DFT results

Q: What does r2SCAN+rVV10 give for KLa<sub>4</sub>Te<sub>5</sub> (Immm)?
A: The E<sub>hull</sub> is 16 meV atom⁻¹, the cohesive energy (E<sub>coh</sub>) is 4.82 eV/atom, the DOS(E<sub>F</sub>) is 0.45 per eV per atom, the band-structure Sommerfeld coefficient γ<sub>band</sub> is 10.7 mJ/(mol K²), the density is 5.88 g/cm³ and the SOC-corrected formation energy is -1.781 eV/atom.

Q: What does PBEsol+DMFT give for LaCoSi3 (I4mm)?
A: The Sommerfeld coefficient γ is 4.925 mJ/(mol K²).

Task: estimate the r²SCAN result for Cu<sub>4</sub>AlS<sub>4</sub> (I-42m).
Answer: E<sub>hull</sub> 111 meV atom⁻¹, cohesive energy (E<sub>coh</sub>) 3.91 eV/atom, DOS(E<sub>F</sub>) 0.39 per eV per atom, band-structure Sommerfeld coefficient γ<sub>band</sub> 8.37 mJ/(mol K²) and density 4.45 g/cm³

Task: estimate the r²SCAN result for Fe4Co (I4/m).
Answer: E<sub>hull</sub> 0.0 meV atom⁻¹, cohesive energy (E<sub>coh</sub>) 4.78 eV/atom, DOS(E<sub>F</sub>) 0.46 per eV per atom, band-structure Sommerfeld coefficient γ<sub>band</sub> 5.35 mJ/(mol K²) and density 8.12 g/cm³